Simulation summary

Ga7Pt4Sr3 (space group C2/m) by r2SCAN meta-GGA -> plasma frequency 3.64 eV, √⟨v_F²⟩ 5.42 ×10⁵ m/s, resistivity–mean free path product (ρλ) 21.4 ×10⁻¹⁶ Ω m², min. plasma freq. 2.53 eV, maximum plasma frequency 4.91 eV, ρλ product along the best axis 12.3 ×10⁻¹⁶ Ω m²
Li7Nb12O24 (space group P-1) by r2SCAN meta-GGA -> DOS at E_F 0.14 per eV per atom
NiBi12O20(301) (space group I23), outermost layer Bi, subsurface Bi and 3 O by r2SCAN meta-GGA -> O magnetic moment (topmost sites, within atomic spheres) 0.08 Bohr magnetons, Ni magnetic moment (topmost sites, within atomic spheres) 1.80 Bohr magnetons
NiPd14Te (space group Amm2) by HSE06 hybrid DFT -> calculated band gap E_g 0.0 eV